DFT results

1. intermetallic SrZnInAl2 (space group Imm2, orthorhombic): GGA-PBEsol electronic density of states near the Fermi level (within about 0.2 eV) 0.229 states/eV per atom, G_H 41.31 GPa, E_Hill 99.54 GPa, ħω_p (directional average) 4.486 eV, orientation-averaged ρλ product 22.84 10⁻¹⁶ Ω m², Hill-averaged Poisson ratio 0.205
2. SnCd4Se4Te (space group R3m): BEEF-vdW electronic density of states near the Fermi level (within about 0.2 eV) 0.137 states/eV per atom
3. (10-11)-oriented intermetallic InAu3Sn3 surface (space group R-3, rhombohedral), 13.1 Å thick film: r2SCAN+SOC electronic density of states near the Fermi level (within about 0.2 eV) 0.418 states/eV per atom
4. intermetallic Ba2NiLi (space group R3m, rhombohedral): HSE electronic density of states near the Fermi level (within about 0.2 eV) 0.925 states/eV per atom, mean Fermi velocity ⟨v_F⟩ 2.832 10⁵ m/s
5. copper selenide Cu2Se (space group C2/m, monoclinic), constrained to the Cu2Te lattice: rVV10 electronic density of states near the Fermi level (within about 0.2 eV) 0.176 states/eV per atom
6. intermetallic Hf2NbIn (space group P4/mmm, tetragonal): WC electronic density of states near the Fermi level (within about 0.2 eV) 0.915 states/eV per atom
7. calcium iron carbide CaFeC, film, in (100) orientation,, thickness t ≈ 12 Å (ordered-cell indices), Sr substitution at the outermost Ca sites: v2-sregTM electronic density of states near the Fermi level (within about 0.2 eV) 0.550 states/eV per atom
8. rubidium cobalt fluoride Rb2CoF6 (space group Fm-3m, cubic), constrained to the Cs2CoF6 lattice: GGA-PBEsol electronic density of states near the Fermi level (within about 0.2 eV) 0.915 states/eV per atom, spin polarisation in the vicinity of the Fermi level -100 %, highest spin magnetic moment among all atomic sites 0.809 μB
9. intermetallic La4RhAg2In (space group R-3m, rhombohedral), (0001) plane strained biaxially by +2%: GGA-PBEsol electronic density of states near the Fermi level (within about 0.2 eV) 0.819 states/eV per atom, E_strain 6.641 meV/atom, mean biaxial stress (tension positive) 1.973 GPa
10. intermetallic Ti2Mo2Pt (space group I4/mmm, tetragonal): HSE electronic density of states near the Fermi level (within about 0.2 eV) 0.344 states/eV per atom
11. barium lanthanum oxide Ba2LaO3, film, in (001) orientation,, ~12 Å thick, indexed on the ordered crystal's axes: r²SCAN electronic density of states near the Fermi level (within about 0.2 eV) 0.331 states/eV per atom
12. intermetallic Co2NiIn3 (space group P4/mmm, tetragonal): PBEsol+SOC electronic density of states near the Fermi level (within about 0.2 eV) 0.562 states/eV per atom, highest spin magnetic moment among all atomic sites 0.583 μB, maximum absolute local orbital moment 0.037 μB
13. intermetallic CaAu5 (space group P6/mmm, hexagonal): DFT-LDA (remark: doubtful) electronic density of states near the Fermi level (within about 0.2 eV) 0.337 states/eV per atom
14. intermetallic Nb3Ru (space group P4/mmm, tetragonal): AM05 electronic density of states near the Fermi level (within about 0.2 eV) 0.555 states/eV per atom, mean Fermi velocity ⟨v_F⟩ 5.439 10⁵ m/s
15. intermetallic BaZnCdGa2 (space group Imm2, orthorhombic): HSE12s electronic density of states near the Fermi level (within about 0.2 eV) 0.375 states/eV per atom
16. intermetallic TiNi7 (space group P-6m2, hexagonal): GGA-PBEsol electronic density of states near the Fermi level (within about 0.2 eV) 1.501 states/eV per atom, spin polarisation in the vicinity of the Fermi level -44.93 %, G_H 82.72 GPa, E_Hill 220.7 GPa, stiffness matrix element C11 340.6 GPa, stiffness matrix element C12 174.3 GPa
17. hafnium molybdenum carbide HfMoC (space group Fmmm, orthorhombic): HSE electronic density of states near the Fermi level (within about 0.2 eV) 0.387 states/eV per atom
18. La1 P1 Sb1 Y1 (space group R3m, rhombohedral): HISS electronic density of states near the Fermi level (within about 0.2 eV) 0.073 states/eV per atom, G_H 45.73 GPa, E_Hill 113.2 GPa, stiffness matrix element C11 125.5 GPa, stiffness matrix element C12 37.49 GPa, stiffness matrix element C13 49.76 GPa
19. Pt2 Se5 Te1 V1 (space group Cm, monoclinic): PBEsol+SOC electronic density of states near the Fermi level (within about 0.2 eV) 0.334 states/eV per atom, highest spin magnetic moment among all atomic sites 0.876 μB, maximum absolute local orbital moment 0.008 μB
20. Ti3Ga4 (space group Immm): r²SCAN electronic density of states near the Fermi level (within about 0.2 eV) 0.488 states/eV per atom
21. L12 TiIr3, at 2 GPa: SCAN electronic density of states near the Fermi level (within about 0.2 eV) 0.606 states/eV per atom, mean Fermi velocity ⟨v_F⟩ 5.124 10⁵ m/s
22. bismuth gallium tin telluride BiGaSnTe (space group R3m, rhombohedral): OFR2 electronic density of states near the Fermi level (within about 0.2 eV) 0.076 states/eV per atom
23. TaAg2In (space group P4mm): DFT-LDA electronic density of states near the Fermi level (within about 0.2 eV) 0.372 states/eV per atom, mean Fermi velocity ⟨v_F⟩ 5.791 10⁵ m/s
24. strontium zinc silicide Sr3Zn4Si2 (space group C2/m, monoclinic), at 1.5 GPa: OFR2 electronic density of states near the Fermi level (within about 0.2 eV) 0.445 states/eV per atom